formula	space group	case	method	remark	result
HfTiFeIr	F-43m	-	r2SCAN	-	states at the Fermi level 0.40 per eV per atom
BaMg5In7	Imm2	-	r2SCAN	-	field gradient Vzz (Ba) 1.62 ×10²¹ V/m²; field gradient's asymmetry (Ba) 0.98; quadrupole coupling size (Ba) 9.25 MHz; highest NQR line (Ba) 5.31 MHz
Sc5SbSe4	#71	-	r2SCAN	-	nearest neighbours (Sc–Se) 2.72 Å; nearest neighbours (Sc–Sb) 2.78 Å
Fd-3m PrMg2(111) on Im-3m W(100), fit 3	-	-	r2SCAN+rVV10	-	work of separation 3.27 J/m²; shortest distance across 2.82 Å; contact potential -1.20 eV
Sr-Au-Zn-Ga compound SrAuZn2Ga	#107	-	PET-OMat-S (machine-learned potential)	without LO-TO splitting	top optical phonon 172 cm-1
indium chromium fluoride (In2CrF5)	#12	-	r2SCAN+U+rVV10 shifted to the HSE06 gap	-	computed onset above band gap 0.13 eV; onset of direct absorption at 10 per μm 3.19 eV; direct absorption at 589 nm 0.00 per μm; efficiency of an ideal solar cell 0.5 μm thick by direct absorption 7.5 %
CaCl2O4	#68	-	r2SCAN+rVV10	-	rms displacement along one axis at 298 K (Ca) 0.099 Å; rms displacement along one axis at 298 K (Cl) 0.104 Å; rms displacement along one axis at 298 K (O) 0.115 Å
FeMnSi2O6	#15	at T = 600 K	r2SCAN+U	-	median speed (heat carriers along the best direction) 2.4 km/s; median lifetime (heat carriers along the best direction) 0.90 ps